At the r2SCAN+U level, Pu2SrCs3Cl9 (space group P-3m1) shows a net moment of 0.80 μB per atom.
According to r2SCAN + SOC, IrRh2Fe (space group I-4m2) has an orbital moments (spins along b, Ir) of -0.016 μB.
At the HSE06 level, ZnK2GeBr6 (space group R3) shows a calculated band gap of 3.53 eV.
According to GGA-PBEsol, BeMg3N2O (space group P4/mmm) has a lowest optical phonon at the zone centre (negative if imaginary) of 177.9 cm⁻¹, a mean electronic relative permittivity of 4.787 and a long-wavelength refractive index (mean over directions) of 2.188.
According to PET-OMat-S (machine-learned potential), W2V (space group C2/m) has a volume of 15.2 Å³ per atom.
According to r2SCAN+rVV10, AuCdCsS2 (space group Cmme) has an electron density of states mass of 0.73 m_e, an effective density of conduction states at 300 K of 1.6e+19 per cm³, a distance to the next conduction band of 0.06 eV, a hole mass of 0.87 m_e, a hole density of states mass of 1.1 m_e and an effective density of valence states at 300 K of 2.9e+19 per cm³.
According to r²SCAN, Ga7Pt4La3 (space group C2/m) has an energy of formation of -0.95 eV per atom.
At the GGA-PBEsol level, ordered Hf0.5Zr1.5Pd (space group P4mm) (P = 2 GPa) shows a density of states within about 0.2 eV of the Fermi level of 0.666 states/eV per atom.
At the r2SCAN+U+rVV10 level, C8H16Mn3N6O16 (space group P-1) shows an elastic constant (C24) of -1.3 GPa, an elastic constant (C25) of 0.7 GPa, an elastic constant (C26) of -10.2 GPa, an elastic constant (C34) of -16.1 GPa, an elastic constant (C35) of -3.1 GPa and an elastic constant (C36) of -8.5 GPa.
At the GGA-PBEsol level, ordered ZnSe0.5Te0.5 (space group P3m1) shows a hole mass (harmonic mean over directions) of 0.204 m_e, a shear modulus (Hill average) of 25.10 GPa, a Young's modulus (Hill average) of 65.65 GPa, an elastic constant C11 of 92.24 GPa and an elastic constant C12 of 42.49 GPa.
According to PBE0, K4Li2AlGaP4 (space group I222) (at 4 GPa) has a calculated smallest direct gap of 3.542 eV.
At the r2SCAN+U level, the Fe 2p3/2 core level of rhombohedral BiFeO3 (space group R3c) shows a binding energy from the valence band top of 711.35 eV.
At the r²SCAN level, the complex formed by a Ta-for-Hf substitution and a N-for-O substitution in monoclinic HfO2 (remark: N_O–Ta_Hf(+6) has rearranged away from the named sites; N_O–Ta_Hf(+6) may not be converged; the host may rearrange around N_O–Ta_Hf(+5)) shows a transition level above valence band (+6/+5) of -0.44 eV.
At the HSE06 level, BaGa2O4 (space group Ama2) shows a transverse speed of sound in a polycrystal of 2.524 km/s and an elastic Debye temperature of 334.9 K.
At the LDA level, ordered PtS1.6Se0.4 (space group P-3m1) (uniaxially strained by +1% along [1-100]) shows a calculated smallest direct gap of 0.715 eV.
According to r2SCAN+U, Co2Sr3O4Cl2 (space group I4/mmm) has a distance to the next valence band of its spin of 0.04 eV.